{"compound": "ordered Ge0.125Si0.875", "space_group": "R-3m, rhombohedral", "method": "HSE06", "average DOS within approximately ±0.4 eV of the Fermi level [states/eV per atom]": 0.378}
{"compound": "PbTa2O6", "space_group": "P4/mmm, tetragonal", "system": "uniaxial strain ε = +1.5% along [001]", "method": "r2SCAN", "V/N [Å³ per atom]": 14.0}
{"compound": "Ba2GdPaO6", "space_group": "C2/m, monoclinic", "method": "r2SCAN", "opposite-spin valence band edge below the VBM [eV]": 0.27, "spin splitting between the conduction band edges [eV]": 0.01}
{"compound": "ZnSbAsO6", "space_group": "P-31c, trigonal", "method": "r2SCAN", "electron effective mass m* [m0]": 0.27}
{"compound": "Y2Ag3Au2", "space_group": "Cmmm, orthorhombic", "method": "r2SCAN", "mean Bader charge on yttrium atoms [e]": 1.78, "mean Bader charge on silver atoms [e]": -0.40, "mean Bader charge on gold atoms [e]": -1.18}
{"compound": "SmGdV2O8", "space_group": "I-4m2, tetragonal", "method": "HSE06", "remark": "4f levels left out", "calculated electronic band gap [eV]": 4.48}
{"compound": "MoP2", "space_group": "C2/m, monoclinic", "method": "r2SCAN", "400–700 nm absorption cross section per volume of a sphere in water in the small-particle limit [μm²/μm³]": 6.2, "700–1350 nm absorption cross section per volume of a sphere in water in the small-particle limit [μm²/μm³]": 3.7}
{"compound": "TaPt9In2", "space_group": "P4/mmm, tetragonal", "method": "r2SCAN", "abs(CQ) for In [MHz]": 27.5, "highest NQR transition frequency for In [MHz]": 4.58}
{"compound": "BaSrZn2Sn2", "space_group": "P-3m1, trigonal", "method": "PET-OMat-S (machine-learned potential)", "enthalpy of formation [eV/atom]": -0.52}
{"compound": "SrAuAl3", "space_group": "I4mm, tetragonal", "method": "r2SCAN", "mean Bader charge on strontium atoms [e]": 1.36, "mean Bader charge on gold atoms [e]": -2.77, "mean Bader charge on aluminum atoms [e]": 0.47}
{"compound": "Mg2ZnO3", "space_group": "P-3m1, trigonal", "system": "Li replacing Mg (Li_Mg), at the allowed chemical potentials that minimize its formation energy", "method": "r2SCAN with HSE06 band edges", "remark": "further charges may be stable", "defect formation energy at the valence band maximum (q = +1) [eV]": 2.08, "defect formation energy at the valence band maximum (q = 0) [eV]": 1.12, "defect formation energy at the valence band maximum (q = -1) [eV]": 2.12}
{"compound": "ScRhPt2", "space_group": "P4/mmm, tetragonal", "method": "MS-B86bl", "average DOS within approximately ±0.2 eV of the Fermi level [states/eV per atom]": 0.714, "avg. Fermi velocity vF [10⁵ m/s]": 4.735}